Calculated properties

With HSE06 hybrid DFT, we obtain for O on As's site in CdGeAsP (I212121) an ε(1+/1-) − Ev of 0.60 eV and an Ec − ε(1+/1-) of 0.46 eV.
Calculations on Ni_{Zn} in CsTmZnSe3 (Cmcm) with r²SCAN+rVV10 with HSE06 band edges (remark: 4f levels left out) yield an ε(1+/0) − Ev of 0.26 eV, an Ec − ε(1+/0) of 2.81 eV, an ε(0/1-) − Ev of 1.51 eV, an Ec − ε(0/1-) of 1.55 eV, an ε(1-/2-) − Ev of 2.57 eV and an Ec − ε(1-/2-) of 0.50 eV.
Calculations on Li_{Sr} in paracelsian-type SrGa2Si2O8 with r²SCAN with HSE06 band edges (remark: further charges may be stable) yield an ε(0/1-) − Ev of 1.74 eV and an Ec − ε(0/1-) of 4.23 eV.
With r²SCAN with HSE06 band edges, we obtain for N_{i} in chalcopyrite ZnSnN2 (remark: further charges may be stable) an ε(2+/1+) − Ev of 0.76 eV and an Ec − ε(2+/1+) of 0.42 eV.
Calculations on Sn_{i} in SnO (Pmn21) with r²SCAN+rVV10 with HSE06 band edges (remark: further charges may be stable) yield an ε(2+/1+) − Ev of 1.07 eV and an Ec − ε(2+/1+) of 1.01 eV.
With HSE06 hybrid DFT, we obtain for H_{i}-Mg_{Al} in alpha-Al2O3 (R-3c) an ε(2+/0) − Ev of 0.41 eV, an Ec − ε(2+/0) of 7.70 eV, an ε(0/2-) − Ev of 6.02 eV and an Ec − ε(0/2-) of 2.08 eV.
Calculations on In_{i} in In6MoO12 (R-3) with DD-RSH-CAM yield an ε(3+/2+) − Ev of 3.09 eV and an Ec − ε(3+/2+) of 1.42 eV.
Calculations on Lu_{Si} in Si3N4 glass (averaged over sites) with HSE06 hybrid DFT (remark: this method failed its lab check in oxides; a learned potential made the glass; the carrier often lies away from the defect) yield an ε(0/1-) − Ev of 0.55 eV and an Ec − ε(0/1-) of 3.66 eV.
Calculations on V_{Ta} in LiTaO3 (Pnma) with HSE06 hybrid DFT yield an ε(0/1-) − Ev of 1.54 eV, an Ec − ε(0/1-) of 2.70 eV, an ε(1-/5-) − Ev of 1.96 eV and an Ec − ε(1-/5-) of 2.28 eV.
With HSE06 hybrid DFT, we obtain for V_{Ga}-Sn_{Ga} in GaAs (remark: Sn_Ga–v_Ga can rearrange into a lower defect) an ε(0/1-) − Ev of 0.25 eV, an Ec − ε(0/1-) of 1.09 eV, an ε(1-/2-) − Ev of 0.46 eV and an Ec − ε(1-/2-) of 0.89 eV.
With HSE06 hybrid DFT, we obtain for N_{Te} in Sc2GeTe4 (C2/m) (4i site at (0.12, 0, 0.46)) an ε(0/1-) − Ev of 0.00 eV and an Ec − ε(0/1-) of 0.80 eV.
With HSE06 hybrid DFT, we obtain for V_{Si} in Al2SiO5 (Pnnm) (remark: further charges may be stable) an ε(2-/3-) − Ev of 4.34 eV, an Ec − ε(2-/3-) of 2.48 eV, an ε(3-/4-) − Ev of 4.69 eV and an Ec − ε(3-/4-) of 2.14 eV.
With HSE06 hybrid DFT, we obtain for N_{i} in 2H-WSe2 (P63/mmc) an ε(1+/0) − Ev of 0.15 eV, an Ec − ε(1+/0) of 1.37 eV, an ε(0/1-) − Ev of 0.75 eV and an Ec − ε(0/1-) of 0.77 eV.
Calculations on Zr_{Sc} in BiScO3 (C2/c) (at (0, 0.25, 0.25) on a 4e lattice site) with r²SCAN with HSE06 band edges yield an ε(1+/0) − Ev of 3.24 eV.
With DD-RSH-CAM, we obtain for H_{i} in Ta3SBr7 (Cm) an ε(1+/0) − Ev of 0.64 eV, an Ec − ε(1+/0) of 1.39 eV, an ε(0/1-) − Ev of 1.57 eV and an Ec − ε(0/1-) of 0.46 eV.
With HSE06 hybrid DFT, we obtain for S_{P} in BaMg2P2 (P-3m1) an ε(1+/0) − Ev of 1.76 eV and an Ec − ε(1+/0) of 0.03 eV.
With r²SCAN+rVV10 with HSE06 band edges, we obtain for Sn_{Sb} in Ba2InSbSe5 (Cmc21) (remark: further charges may be stable; By its imaginary polar vibration the perfect crystal would distort at 0 K, and these numbers are for the undistorted form) an ε(1+/1-) − Ev of 0.60 eV and an Ec − ε(1+/1-) of 0.88 eV.
Calculations on H_{i} in CdP2 (I4122) with HSE06 hybrid DFT yield an ε(1+/0) − Ev of 1.35 eV and an Ec − ε(1+/0) of 0.02 eV.
Calculations on Y_{La}-N_{O} in hexagonal La2O3 (P-3m1) with PBE0 (remark: the host may rearrange around N_O–Y_La(+5); N_O–Y_La(+5) may not be converged; the host may rearrange around N_O–Y_La(+4)) yield an ε(5+/4+) − Ev of 1.64 eV.
Calculations on H_{i} in In3PO4 (P63) with r²SCAN with HSE06 band edges yield an ε(1+/1-) − Ev of 0.52 eV and an Ec − ε(1+/1-) of 0.66 eV.
With HSE06 hybrid DFT, we obtain for Li_{Be} in BeSnAsP (I212121) an ε(0/1-) − Ev of 0.03 eV and an Ec − ε(0/1-) of 1.35 eV.
Calculations on O_{i} in ErMoO4Cl (C2/m) with r²SCAN with HSE06 band edges (remark: 4f levels left out) yield an ε(2+/1+) − Ev of 0.52 eV, an Ec − ε(2+/1+) of 3.24 eV, an ε(1+/0) − Ev of 0.87 eV, an Ec − ε(1+/0) of 2.89 eV, an ε(1-/2-) − Ev of 2.00 eV and an Ec − ε(1-/2-) of 1.75 eV.
With HSE06 hybrid DFT, we obtain for Zn_{Ga} in GaPoBr (P21/c) (remark: further charges may be stable) an ε(1+/0) − Ev of 0.34 eV, an Ec − ε(1+/0) of 1.86 eV, an ε(0/1-) − Ev of 0.46 eV and an Ec − ε(0/1-) of 1.73 eV.
With HSE06 hybrid DFT, we obtain for V_{S} in Sr2ZnTiS5 (Cmc21) (crystallographic site 4a located at 0, 0.28, 0.04) (remark: further charges may be stable; By its imaginary polar vibration the perfect crystal would distort at 0 K, and these numbers are for the undistorted form) an ε(2+/1+) − Ev of 0.82 eV and an Ec − ε(2+/1+) of 0.46 eV.